Simulation summary

formula; symmetry; theory; remark; result
Ag2BeGeTe4; Ama2; r2SCAN; -; "unit cell volume 928.8 Å³; number of formula units Z 4"
barium aluminum sulfide; I422; PET-OMat-S (machine-learned potential); -; "unit cell volume 369.7 Å³; number of formula units Z 2; volume per atom 26.41 Å³"
AlIn3As4; R3m; PET-OMat-S+D3(BJ) (machine-learned potential); -; "volume of the conventional unit cell (hexagonal axes) 648.8 Å³; number of formula units Z 3"
CuAg2; I4/mcm; vdW-DF-C09; -; "conventional cell volume (12 atoms) 185.1 Å³; volume per atom 15.42 Å³"
brookite (titania); -; GFN1-xTB (tight binding); -; "cell volume 230.4 Å³; number of formula units Z 8"
Mg2PbSiP4; I-4; LDA; -; unit-cell volume (Z = 2) 364.4 Å³
indium(III) antimonide-I; -; LDA; -; cell volume (8 atoms) 269.7 Å³
SnMgRb2S4; I-4; r²SCAN+rVV10; -; "cell volume V (16 atoms) 462.1 Å³; volume per atom 28.88 Å³"
Al3Cr; Pmmn; r2SCAN; -; "cell volume V (24 atoms) 353.0 Å³; volume per atom 14.71 Å³"
stannic oxide; P3_221; PBE; -; "volume of the unit cell 164.9 Å³; number of formula units Z 3"
MgCN2; R-3m; PBEsol; -; "cell volume V (hexagonal axes) 129.9 Å³; number of formula units Z 3"
NbHf; Cmmm; PET-OMat-S (machine-learned potential); -; cell volume (4 atoms) 80.08 Å³
ilmenite-type ZnTiO3; R-3; MACE-MPA-0 (machine-learned potential); -; volume of the unit cell (hexagonal axes, Z = 6) 321.9 Å³
InWO4; P2/c; r²SCAN+U; -; "cell volume 143.6 Å³; number of formula units Z 2"
lead tetraborate; Pmn2_1; AM05; -; "conventional cell volume (24 atoms) 206.4 Å³; volume per atom 8.600 Å³"
Hf4NbMoN6; Amm2; PBEsol; -; unit cell volume (24 atoms) 263.0 Å³
Hf3MgC2N2; R-3m; r2SCAN; -; cell volume (hexagonal axes, Z = 3) 285.4 Å³
CaPd4Zn2; Fmmm; r2SCAN; -; "unit-cell volume 463.4 Å³; number of atoms in the cell 28"
ZnCaO2; Cmmm; rigid-ion Morse (force field); -; "unit cell volume (Z = 4) 247.2 Å³; volume per atom 15.45 Å³"
molysite (iron(III) chloride); -; rVV10; not the ground state; cell volume (hexagonal axes, Z = 6) 556.8 Å³
half-Heusler BiPdGd; -; LAK; -; "conventional cell volume 325.7 Å³; number of atoms in the cell 12"
ZnRaOS; Cmcm; r2SCAN; -; "conventional cell volume 331.7 Å³; number of atoms in the cell 16"
CaSnO2; Pmma; LDA; -; volume of the conventional unit cell (8 atoms) 117.4 Å³
NaCdGa2; Fm-3m; PBE; -; "conventional cell volume 340.1 Å³; number of atoms in the cell 16"